DFT results

Q: What does r2SCAN+rVV10, without spin-orbit coupling, averaged at 300 K, over all directions give for Ba9H2F16 [I4/mmm]?
A: The direction-averaged hole mass is 5.82 m0.

Task: estimate the r2SCAN, without spin-orbit coupling, averaged at 300 K, over all directions result for pyrochlore Y<sub>2</sub>Hf<sub>2</sub>O<sub>7</sub> [Fd-3m].
Answer: direction-averaged hole mass 1.38 m0

Task: estimate the r2SCAN, averaged at 300 K, over all directions result for orthorhombic In<sub>2</sub>TiO<sub>5</sub> [Pnma].
Answer: direction-averaged hole mass 5.27 m0

Q: What does r2SCAN, averaged at 300 K, over all directions give for tetragonal SrSnF<sub>6</sub> [P4<sub>2</sub>/m]?
A: The direction-averaged hole mass is 7.63 m0.